| Crystal | Symmetry | Method | Result |
|---|---|---|---|
| Cu2DyGaO7Sr2 | Ima2 | r²SCAN | Néel temperature excluding 4f moments 223 K; molecular-field ordering temperature without the contribution of the 4f moments 381 K; Curie-Weiss temperature Θ_CW (4f moments not included) -325 K; magnon energy bandwidth 440 meV; maximum spin wave speed c_max 140 km s⁻¹ |
| TmCrO3 | Pnma | r²SCAN+U | Néel temperature excluding 4f moments 55 K; molecular-field ordering temperature without the contribution of the 4f moments 79 K; Curie-Weiss temperature Θ_CW (4f moments not included) -82 K; magnon energy bandwidth 15 meV; maximum spin wave speed c_max 5.1 km s⁻¹; spin-wave velocity along the slowest direction 3.6 km s⁻¹ |